| crystal | symmetry | method | average volume per atom [Å^3/atom] |
|---|---|---|---|
| intermetallic MgZr₃Zn₄ | I4/mmm, no. 139 | r²SCAN | 17.9 |
| Bi₃TiTaO₉ (bismuth titanium tantalum oxide) | P2₁, no. 4 | r²SCAN | 13.3 |
| Mg₂PbSe₃ (magnesium lead selenide) | C2/m, no. 12 | PBE0+SOC | 23.3 |
| intermetallic Sr₃ZnSn₃ | Imm2, no. 44 | r²SCAN | 32.4 |
| intermetallic HfNi₅ | F4̄3m, no. 216 | r²SCAN | 12.1 |
| Sr2Au4GaAl3 | P-4m2 | r²SCAN | 21.2 |
| Ca₂PdO₄ (calcium palladium oxide) | Cmmm, no. 65 | GGA-PBEsol | 14.1 |
| intermetallic Mn₃Co₄Ga | P4/mmm, no. 123 | GGA-PBEsol | 11.1 |